{"formula": "C6H8CuN10O2", "sg": "P21/c", "xc": "r2SCAN+rVV10", "intralayer hole effective mass [mₑ]": 4.0, "valence-band density-of-states effective mass [mₑ]": 5.0, "effective valence band density of states (300 K) [cm⁻³]": 2.8e+20, "separation of the two highest valence bands in the VBM spin channel [eV]": 0.04, "separation of the valence-band edges of the two spin channels [eV]": 0.20}